Computed values

| formula | symmetry | system | theory | remark | γ$_{surf}$ [J m-2] |
|---|---|---|---|---|---|
| Zn$_{4}$RuY$_{2}$(110) slab | P4/nmm | outermost layer a half layer of YZn$_{2}$, subsurface Zn | r²SCAN | - | 1.51 |
| Cu$_{4}$AgNi(10$\bar{1}$0) slab | P$\bar{3}$m1 | 9.0 Å slab | SevenNet-l3i5 (machine-learned potential) | - | 1.11 |
| cubic BAs(311) slab | F$\bar{4}$3m | - | r²SCAN | may be polar | 1.94 |
| NaSbSeS(010) slab | Cc | - | r²SCAN+rVV10 | - | 0.30 |
| CaMgGeO4 | Pnma | (211) surface | r²SCAN | - | 1.34 |
| Pd$_{8}$Mg(100) slab | I4/mmm | 8.2 Å slab | PET-OMat-S (machine-learned potential) | - | 1.57 |
| ScZr2O3 | P-62m | (21-30) surface | r²SCAN | - | 1.58 |
| SrBa$_{4}$As$_{4}$(001) slab | Cmce | - | r²SCAN | - | 0.46 |
| GaAlAsP | R3m | (11-20) surface, ending in GaAlAsP over GaAlAsP | r²SCAN | - | 0.85 |
| Mo$_{2}$Nb$_{3}$B$_{12}$(11$\bar{2}$6) slab | R$\bar{3}$m | - | r²SCAN | - | 2.31 |
| AlHgSbTe(01$\bar{1}$5) slab | R3m | - | r²SCAN+rVV10 | may be polar | 0.54 |
| W$_{2}$ScN$_{4}$(100) slab | Pnnm | - | r²SCAN | - | 1.79 |